Rb4IBr3F4 in Amm2, No. 38
functional: AM05
remark: doubtful: it includes the strain energy of another functional's geometry
ΔH_mix relative to RbBrF (I4/mmm) and RbIF (I4/mmm): -4.421 meV/atom